Computed values

Compound	Space group	System	Theory	Remark	Result
a-Ge42Te58	-	-	r²SCAN+rVV10	a learned potential made the glass; this method failed its lab check; its conductivities tend to be low	harmonic Allen-Feldman heat conductivity at room temperature 0.166 W/mK; coefficient of thermal diffusivity at room temperature 0.128 mm²/s
a-(ZrO2)0.857(Al2O3)0.086(Ta2O5)0.057	-	-	r²SCAN+rVV10	a learned potential made the glass	vibrational specific heat (harmonic, T = 500 K) 0.537 J g⁻¹ K⁻¹; vibrational specific heat (harmonic, T = 600 K) 0.557 J g⁻¹ K⁻¹
Aurivillius-phase Ta2Bi2SrO9	Cmc2_1, No. 36	Er_Bi, Δμ at the growth limit of lowest defect ΔHf	r²SCAN with HSE06 band edges	-	formation energy for EF in the middle of the band gap 0.72 eV
BiIn3Pt12	P4/mmm, No. 123	-	r²SCAN	-	CIE 1976 lightness 83; a* value 2; color parameter b* 1; chroma C* 2
Al2MgZn2	I4/mmm, No. 139	-	PET-MAD-S 1.6 (machine-learned potential)	-	Voigt–Reuss–Hill shear modulus 26.47 GPa; Hill-averaged Young's modulus 70.70 GPa; C11 93.57 GPa; C12 73.40 GPa; C13 38.11 GPa; C33 161.1 GPa
VK2Cs3F9	C2/m, No. 12	-	r²SCAN+U	-	dNN(V–F) 1.84 Å; dNN(K–F) 2.48 Å; dNN(Cs–F) 2.88 Å
Rh2ZnO4	Fd-3m, No. 227	In_Zn, Δμ at the growth limit of lowest defect ΔHf	r²SCAN with HSE06 band edges	further charges may be stable	formation energy E_f of the defect with charge 0 for a Fermi level at the top of the valence band 2.35 eV
Al2SrS4	Fddd, No. 70	(001) surface, terminated by half a layer of Sr, with S beneath	r²SCAN	-	mean surface excess energy per unit area 0.56 J/m²; energy of occupied surface states above the valence band maximum 0.53 eV; depth of empty surface states below the conduction band minimum 0.61 eV; average isotropic surface stress (positive = tensile) -0.3 N/m
Ra2NCl	R-3m, No. 166	-	r²SCAN+rVV10	-	average Bader volume of Ra 31.8 Å3; average Bader volume of N 21.9 Å3; average Bader volume of Cl 34.4 Å3
SnBaO3	R-3, No. 148	(11-20) surface, film 8.5 angstroms in thickness	GGA-PBEsol	-	surface energy per unit area 0.74 J/m²
γ-Si3N4	-	V_N	DD-RSH-CAM	-	(0/-1) CTL below the CBM 0.47 eV
SrCuZnP2O8	P-1, No. 2	-	r²SCAN+U+rVV10	the magnetic order is undecided	maximum magnetic moment on an individual atom 0.74 Bohr magnetons; μ_0M_s 0.00 T; energy change from FM to the most stable non-FM ordering 0.0 meV per magnetic atom